Computed values

zinc zirconium chloride (ZnZrCl₆) [#163] | r²SCAN+rVV10 | conventional cell volume: 397.0 Å³ | number of formula units Z: 2
scandium tin selenide (Sc₂SnSe₄) [#12] | HISS | volume of the unit cell (14 atoms): 371.2 Å³ | volume per atom: 26.51 Å³
tin zinc oxide (SnZnO₂) [#115] | DFT (PBE) | volume of the conventional unit cell: 62.76 Å³ | number of formula units Z: 1
scandium gallium nitride (ScGaN₂) [#166] | DFT (PBE) | cell volume (hexagonal axes): 127.8 Å³ | number of formula units Z: 3 | volume per atom: 10.65 Å³
nickel indium germanide (Ni₂In₂Ge) [#164] | DFT (r2SCAN) | unit cell volume: 81.25 Å³ | number of formula units Z: 1
Ta2Ir2AlSb [I-42d] | DFT (r2SCAN) | volume of the conventional unit cell: 455.3 Å³ | number of atoms in the cell: 24 | volume per atom: 18.97 Å³
Pt2Se2ClF3 [P1] | DFT (LDA) | volume of the unit cell (8 atoms): 131.1 Å³
indium sulfide (InS) [#194] | DFT (LDA) | unit cell volume: 201.7 Å³ | number of atoms in the cell: 8
NiCuSn₂ intermetallic [#194] | DFT (r2SCAN) | unit cell volume (Z = 4): 288.2 Å³
hafnium niobium oxide (HfNbO₄) [#115] | DFT (PBE) | conventional cell volume: 66.19 Å³ | number of formula units Z: 1 | volume per atom: 11.03 Å³
potassium nickel lead sulfide (KNi₃PbS₂) [#166] | r²SCAN+rVV10 | volume of the unit cell (hexagonal axes): 432.8 Å³ | number of atoms in the cell: 21 | volume per atom: 20.61 Å³
Zr₂N₂IBr [#40] | r²SCAN+rVV10 | volume of the conventional unit cell: 573.6 Å³ | number of atoms in the cell: 24 | volume per atom: 23.90 Å³